Computed values

According to PBE, As$_2$GeS$_2$Te$_2$ [I-4m2, no. 119] has a cell volume (Z = 2) of 335.0 Å³.

According to r²SCAN, Ga$_3$Ge$_2$O$_{14}$Sr$_3$Ta [P321, no. 150] has a cell volume (Z = 1) of 312.4 Å³.

According to PBE+D3(BJ), AgF$_2$Li [Pmn2$_1$, no. 31] has a cell volume of 104.7 Å³ and a number of atoms in the cell of 8.

At the AM05 level, GeH$_2$SnV$_2$ [Pmm2, no. 25] shows a cell volume of 68.46 Å³ and a number of formula units Z of 1.

According to r²SCAN, Lu$_2$O$_4$Zn [Fddd, no. 70] has a cell volume of 732.5 Å³ and a number of formula units Z of 8.

At the r2SCAN+rVV10 level, F$_8$Ge$_3$ [P2$_1$/c, no. 14] shows a cell volume of 286.4 Å³ and a number of atoms in the cell of 22.

According to MACE-MPA-0 (machine-learned potential), CrMoN$_3$Zr [P3m1, no. 156] (remark: not the ground state) has a cell volume of 62.15 Å³ and a number of atoms in the cell of 6.

At the PET-OMAD-S (machine-learned potential) level, WMoN2 [Pmm2] shows a cell volume of 39.98 Å³, a number of formula units Z of 1 and a volume per atom of 9.996 Å³.